Calculated properties

PbYCuO3 (space group Cmcm) | r2SCAN | electron occupation of the 6s subshell per lead atom: 1.7 | normalized first moment of the occupied Pb 6s projected density of states about the VBM: -6.64 eV | electron occupation of the 6p subshell per lead atom: 1.1 | normalized first moment of the occupied Pb 6p projected density of states about the VBM: -3.56 eV | electron occupation of the 4d subshell per yttrium atom: 1.2 | normalized first moment of the occupied Y 4d projected density of states about the VBM: -3.45 eV
La6In5Sn (space group Immm) | r2SCAN | electron occupation of the 5d subshell per lanthanum atom: 2.2 | barycentre of the filled part of the La 5d band referenced to the Fermi energy: -1.91 eV | electron occupation of the 4f subshell per lanthanum atom: 0.1 | barycentre of the filled part of the La 4f band referenced to the Fermi energy: -1.15 eV | electron occupation of the 5s subshell per indium atom: 1.2 | barycentre of the filled part of the In 5s band referenced to the Fermi energy: -5.49 eV